Calculated properties

Formula, Symmetry, Case, Functional, Remark, Result
CdZnTe2, I-42d, -, DD-RSH-CAM with spin-orbit coupling, -, calculated band gap 2.01 eV
ZrMoSe3Te, "P3m1, No. 156", -, rVV10, -, lowest zone-centre optic mode frequency (negative when imaginary) 19.64 cm-1
La2ScPt4Sn3, "P-4m2, No. 115", -, r²SCAN, -, imaginary dielectric function ε_2 (interband only) at 3 eV 10; imaginary dielectric function ε_2 (interband only) at 5 eV 8.2
K3Co2PaO6, "C2/m, No. 12", -, r2SCAN+U, -, site-projected magnetic moment of Co 2.64 μ_B
Ba2Ca2P2O, I4/mmm, -, GGA-PBEsol, -, harmonic average of the effective mass of holes over crystal directions 0.230 m₀; Hill shear modulus 34.49 GPa; modulus of elasticity (Hill average) 85.08 GPa; elastic stiffness coefficient c11 116.0 GPa; elastic stiffness coefficient c12 32.03 GPa
Ba2GeS4(101) slab, "Pnma, No. 62", "terminated by 2 S, with Ba, S and Ge beneath, from the bulk band edges", r2SCAN+rVV10, -, surface electron affinity 2.39 eV
ErAu, "Cmcm, No. 63", -, r²SCAN, -, C44 33.2 GPa; C55 51.3 GPa; C66 1.1 GPa
"ZnSnSb2(100)/CdSnAs2(100) heterojunction, coincidence cell 3", -, -, r2SCAN+rVV10, not checked against measurements, valence-band edge of ZnSnSb2 above that of CdSnAs2 0.60 eV; conduction-band edge of ZnSnSb2 above that of CdSnAs2 0.65 eV